Ga8O5(BO4)(BO3)3 in Cm was studied in r2SCAN shifted to the HSE06 gap, where its onset of direct absorption at 1 per μm equals 5.87 eV, its computed onset above band gap equals 1.05 eV, its onset of direct absorption at 10 per μm equals 7.01 eV, its direct absorption at 589 nm equals 0.00 per μm and its efficiency of an ideal solar cell 0.5 μm thick by direct absorption equals 0.0 %.

Cs₄PmAc₃S₈ in R3̄m was studied in r2SCAN+rVV10 shifted to the HSE06 gap (remark: 4f levels left out), where its onset of direct absorption at 1 per μm equals 3.48 eV, its computed onset above band gap equals 0.09 eV, its onset of direct absorption at 10 per μm equals 3.79 eV, its direct absorption at 589 nm equals 0.00 per μm and its efficiency of an ideal solar cell 0.5 μm thick by direct absorption equals 1.3 %.